Simulation summary

Within r2SCAN+rVV10, Ce1 Cl1 Mo1 O4 [Pc] is found to have a volume of the unit cell of 432.9 Å³ and a number of atoms in the cell of 28. Within r2SCAN+rVV10, AuSnTe4 [P2/m] is found to have a cell volume V (6 atoms) of 191.9 Å³. Within PET-OMAD-S (machine-learned potential), Cl1 I1 K2 [P4/mmm] is found to have a volume of the unit cell of 149.8 Å³ and a number of atoms in the cell of 4. Within PBE, Ba1 O6 Sr1 Zr2 [I4mm] is found to have a unit cell volume (20 atoms) of 297.5 Å³.